DFT results

With GGA-PBEsol, we obtain for Mg2CdZnS4 [P1] (remark: doubtful: it relaxed to a cell whose proportions differ from the given one's by over 8%) a cell volume V (24 atoms) of 531.1 Å³.

Calculations on L12 Pd$_{3}$V with r²SCAN yield a cell volume V (4 atoms) of 58.40 Å³.

Calculations on orthorhombic ordered Ga$_{0.5}$Al$_{0.5}$As$_{0.75}$P$_{0.25}$ [Fmm2, orthorhombic] with GFN1-xTB (tight binding) yield a cell volume V of 719.1 Å³ and a number of atoms in the cell of 32.

Calculations on BaMgBO3F [P-6] with GGA-PBE yield a cell volume V (Z = 1) of 97.14 Å³ and a volume per atom of 13.88 Å³.

Calculations on blue gold (AuIn$_{2}$) with MACE-MPA-0 (machine-learned potential) yield a cell volume V of 300.1 Å³, a number of atoms in the cell of 12 and a volume per atom of 25.01 Å³.

With r²SCAN, we obtain for monoclinic Rh$_{3}$Zn$_{7}$ [C2/m, monoclinic] a cell volume V (20 atoms) of 270.0 Å³ and a volume per atom of 13.50 Å³.

With r²SCAN, we obtain for orthorhombic C$_{5}$Co$_{5}$GeLa$_{6}$ [Pmmm, orthorhombic] a cell volume V of 317.6 Å³, a number of formula units Z of 1 and a volume per atom of 18.68 Å³.

Calculations on Fe4Pt [I4/m] with r²SCAN yield a cell volume V of 126.1 Å³, a number of atoms in the cell of 10 and a volume per atom of 12.61 Å³.

Calculations on CdBiSbTe [R3m] with PET-OMat-S (machine-learned potential) yield a cell volume V (hexagonal axes) of 486.6 Å³ and a number of formula units Z of 3.

With HSE, we obtain for orthorhombic B$_{3}$CaInO$_{7}$ [Cmme, orthorhombic] a cell volume V of 453.1 Å³, a number of atoms in the cell of 48 and a volume per atom of 9.440 Å³.

Calculations on monoclinic HfSe$_{2}$SnTe$_{2}$ [C2/m, monoclinic] with r2SCAN+D3(BJ) (remark: doubtful: it relaxed to a cell whose proportions differ from the given one's by over 8%) yield a cell volume V of 356.9 Å³ and a number of atoms in the cell of 12.

Calculations on cubic GdRu$_{4}$Sb$_{12}$ [Im$\bar{3}$, cubic] with PBE+U yield a cell volume V (34 atoms) of 824.8 Å³.

With r²SCAN, we obtain for monoclinic AlCaO$_{6}$ScSi [P2$_{1}$/c, monoclinic] a cell volume V (Z = 4) of 468.0 Å³.

Calculations on monoclinic Si$_{4}$Ta$_{3}$Ti$_{2}$ [P2$_{1}$/c, monoclinic] with PET-OMat-S (machine-learned potential) yield a cell volume V (18 atoms) of 284.9 Å³.

Calculations on orthorhombic BiCa$_{2}$MnO$_{6}$ [Cmc2$_{1}$, orthorhombic] with HSE yield a cell volume V (40 atoms) of 588.0 Å³.

Calculations on orthorhombic AsCa$_{2}$SbZn [Cmc2$_{1}$, orthorhombic] with HSE yield a cell volume V of 516.1 Å³ and a number of atoms in the cell of 20.

With GGA-PBEsol, we obtain for hexagonal Ga$_{2}$Ru$_{3}$Sr [P6/mmm, hexagonal] a cell volume V of 103.9 Å³ and a number of formula units Z of 1.

Calculations on NaAlCrF6 [C2/c] with r2SCAN+U yield a cell volume V of 446.0 Å³ and a number of atoms in the cell of 36.

With rVV10, we obtain for rhombohedral AlRu [R$\bar{3}$m, rhombohedral] a cell volume V (hexagonal axes) of 82.97 Å³ and a number of formula units Z of 3.

Calculations on trigonal HfInMoN [P$\bar{3}$m1, trigonal] with r2SCAN+D3(BJ)-ATM yield a cell volume V (8 atoms) of 125.3 Å³.

Calculations on Hg3Zn4Se7 [I-4m2] with r²SCAN yield a cell volume V of 712.5 Å³, a number of formula units Z of 2 and a volume per atom of 25.45 Å³.

Calculations on L12-ordered CoPd$_{3}$ with GGA-PBE yield a cell volume V of 57.72 Å³ and a number of formula units Z of 1.

Calculations on monoclinic Bi$_{6}$Se$_{2}$Te$_{7}$ [C2/m, monoclinic] with rev-vdW-DF2 yield a cell volume V of 1010 Å³, a number of atoms in the cell of 30 and a volume per atom of 33.66 Å³.

With SOGGA, we obtain for In5N2As2Sb [R3m] a cell volume V (hexagonal axes, 30 atoms) of 702.8 Å³ and a volume per atom of 23.43 Å³.